DFT results

When UCoC2 (No. 129) is calculated with GGA-PBE, the enthalpy of formation is -0.2 eV atom⁻¹. When IrZn (No. 12) is calculated with r²SCAN, the enthalpy of formation is -0.2 eV atom⁻¹. We ran r²SCAN on ScCoP (No. 62) (nonmagnetic calculation) and found that its enthalpy of formation is -1.1 eV atom⁻¹. When ilmenite NaBiO3 (No. 148) is calculated with r2SCAN+rVV10, the enthalpy of formation is -1.3 eV atom⁻¹. We ran r²SCAN on Ba3Pb3V4O16 (R3) and found that its enthalpy of formation is -2.6 eV atom⁻¹. We ran r²SCAN on YTaON2 (Ama2) and found that its enthalpy of formation is -2.2 eV atom⁻¹. We ran r²SCAN on Zr3FeAl3Ge2 (P-62m) and found that its enthalpy of formation is -0.6 eV atom⁻¹. When Tl4HSCl3 (R3m) is calculated with r2SCAN+rVV10, the enthalpy of formation is -0.9 eV atom⁻¹. When CsKLiAlF6 (No. 216) is calculated with r²SCAN, the enthalpy of formation is -3.4 eV atom⁻¹. When Tl2AgCuS2 (No. 10) is calculated with optB86b-vdW, the enthalpy of formation is -0.2 eV atom⁻¹. When BaAl2 (No. 74) is calculated with r²SCAN, the enthalpy of formation is -0.3 eV atom⁻¹. When Cs2Cu3SnF12 (No. 166) is calculated with r2SCAN+rVV10, the enthalpy of formation is -2.5 eV atom⁻¹. When NaAsS2 (No. 9) is calculated with rev-vdW-DF2, the enthalpy of formation is -0.7 eV atom⁻¹. We ran GGA-PBEsol on NiRh3Al4 (Im-3m) and found that its enthalpy of formation is -1.0 eV atom⁻¹. When Ba2AlH7 (No. 15) is calculated with r2SCAN+rVV10, the enthalpy of formation is -0.6 eV atom⁻¹. When VRu4Be3 (Im-3m) is calculated with r²SCAN, the enthalpy of formation is -0.3 eV atom⁻¹.